First-principles data

According to HSE06, VZn2O4 (space group Imma) has a calculated minimum vertical gap between the valence and conduction bands of 2.97 eV.
According to SevenNet-0 (machine-learned potential), CaCsCO3F (space group P-6m2) has a lowest zone-centre optic mode frequency (negative when imaginary) of -137.6 1/cm.
At the r2SCAN level, ScCa2S3 (space group P-3m1) (cell parameters taken from Ca2YS3) shows a DOS near E_F (about ±0.2 eV) of 0.335 states/eV per atom.
According to r2SCAN, the (101) surface of Mg2BaP2 (space group I4/mmm) (P-terminated, with Mg beneath, from the bulk band edges) has a surface ionization potential of 5.0 eV.
At the HSE06 level, AgIO2F2 (space group Cmcm) shows a calculated minimum vertical gap between the valence and conduction bands of 4.28 eV, a calculated SOC-corrected band gap of 4.08 eV and a calculated minimum direct band gap with spin-orbit coupling of 4.20 eV.
According to r2SCAN+rVV10, BiPdSb (space group P2_1/m) has an ε′(633 nm) of -7.3 and an ε″(633 nm) of 24.
According to HSE06, YCuO3 (space group Pnma) has a calculated minimum vertical gap between the valence and conduction bands of 1.71 eV and a calculated SOC-corrected band gap of 1.65 eV.
According to r2SCAN, the (110) surface of Rh6La2B (space group Fm-3m) (terminated by a half-occupied layer of Rh, with La2Rh2B beneath) has a γ_surf of 1.6 J m⁻².
At the r2SCAN+rVV10 level, Bi2Ge3Se6 (space group R3m) (remark: may be too low, without LO-TO splitting) shows a maximum phonon frequency of 227 1/cm.
According to r2SCAN, the (210) surface of Pd2VTiSi2 (space group P2_1/m) has a vacuum work function of 4.7 eV.
At the r2SCAN level, the (11-1) surface of Tl4Si5O12 (space group C2/c) (O-terminated, with O and 2 O beneath, from the bulk band edges) shows a surface ionization potential of 5.8 eV.
At the vdW-DF-cx level, calcite-type iron carbonate shows a cell length a of 4.676 angstrom and a cell length c of 15.047 angstrom. Experiment gives FeCO3 (R-3c) a = 4.68, c = 15.36 Å.
According to r2SCAN, SnPt3 (space group P6_3/mmc) has a color coordinate L* of 79, a CIE a* of -2, a yellowness (b*) of -1 and a chroma (C*_ab) of 2.
According to r2SCAN+rVV10, C12H7BrN2O2S (space group P-1) has a K_0 of 13 GPa.
At the r2SCAN level, RhTiSi (space group Pnma) shows a temperature coefficient of resistance (TCR) at 300 K of 0.38 % per K, a ρ(77 K) of 16 uOhm cm, a resistivity of a 8 nm nanowire along the most favorable of the three axes at 300 K of 100 uOhm cm, a current-weighted carrier mean free path ℓ (300 K) of 1.4 nm, a Drude relaxation time at 300 K of 5.8 fs and an electronic thermal conductivity LσT at 300 K (Wiedemann–Franz) of 6.4 W/(m K).
At the r2SCAN+rVV10 level, CdTl3Rb3Br8 (space group R-3m) shows a m_n* parallel to the (001) plane of 0.86 m0 and a conduction-band effective mass along c of 1.0 m0.
According to r2SCAN+rVV10, melt-quenched amorphous Si0.67Al0.33O0.48N0.9 (remark: a learned potential made the glass) has an ε_∞ of 3.62 and an ε_static of 8.61.
At the AM05 level, a (010) film of Ta5Ru (about 14 Å thick ({110} on the underlying cubic axes)) shows a DOS near E_F (about ±0.2 eV) of 0.864 states/eV per atom.
At the r2SCAN, at 300 K with vibrations level, Os2LuSi2 (space group I4/mmm) shows a vibrationally corrected r²SCAN volume at 300 K of 16.40 Å³/atom.
According to r2SCAN, Ca5Au6In (space group Immm) has an unscreened Drude plasma frequency ħω_p of 4.16 eV, a minimum Drude plasma frequency over polarization directions of 3.69 eV, a lowest plasmon excitation energy of 11.09 eV, a plasmonic FOM (−Re ε/Im ε) at 633 nm of 1.1, a percentage of solar radiation absorbed by an opaque slab of 29 % and a visible transmittance T_vis at a film thickness of 10 nm of 42 %.
At the PBEsol level, CaSrNI (space group P-3m1) (-1.5% biaxial (0001) strain at constant perpendicular cell length) shows an energy difference ΔE with respect to the unstrained lattice of 4.692 meV atom⁻¹ and a mean in-plane normal stress in the tension-positive convention of -2.160 GPa.
According to r2SCAN, the (100) surface of BaCsSb (space group Pnma) has a γ_surf of 0.3 J m⁻².
At the r2SCAN+rVV10 with HSE06 band edges level, SnSe2 on GaS shows a conduction band offset (SnSe2 relative to GaS) of -1.53 eV.
According to HSE06 + spin-orbit coupling, electron transport in SnCdAg2S4 (space group I-42m) has a 600 K Seebeck coefficient when doped to 1e+18 carriers per cubic centimeter of -361 μV/K, a 600 K Seebeck coefficient when doped to 1e+19 carriers per cubic centimeter of -177 μV/K and a 600 K Seebeck coefficient when doped to 1e+20 carriers per cubic centimeter of -57 μV/K.
At the r2SCAN level, PtMn3Ti4 (space group Im-3m) shows a mass density of 7.77 g/cm^3, a crystal binding energy relative to isolated atoms of 4.62 eV atom⁻¹ and a total DOS at the Fermi energy of 0.97 per eV per atom.
At the r2SCAN level, Sc2MnCuSi4 (space group Amm2) (remark: doubtful: it includes the strain energy of another functional's geometry) shows a ΔH_f of -0.5 eV atom⁻¹.
According to r2SCAN+U+rVV10, the (001) surface of CrOF (space group Pmmn) (F-terminated, with Cr beneath) has a γ_surf of 0.2 J m⁻².
According to r2SCAN, Zn3AuCu2 (space group Cmmm) has a copper 3d density of states at the Fermi energy per eV per copper atom of 0.074, a gold 5d density of states at the Fermi energy per eV per gold atom of 0.060 and a zinc 3d density of states at the Fermi energy per eV per zinc atom of 0.006.
At the r2SCAN with HSE06 band edges level, a lithium dopant on a strontium site in Sr6CaHfB6O18 (space group R-3) (optimal growth conditions for forming the defect) (remark: further charges may be stable) shows an E_f(q = 0, E_F = E_VBM) of 1.62 eV and an E_f(q = -1, E_F = E_VBM) of 3.28 eV.
At the rVV10 level, C18H14O2Se2 (space group P-1) (at 4 GPa) shows a cell volume per atom of 9 Å³/atom.
At the r2SCAN level, Sr2CoB2O6 (space group C2/m) shows a cell volume per atom of 11 Å³/atom.
At the r2SCAN+rVV10 level, the (11-20) surface of Sc2Rb3Cl9 (space group R-3c) (Rb2Cl2-terminated, with RbCl beneath, from the bulk band edges) shows a surface ionization potential of 6.7 eV.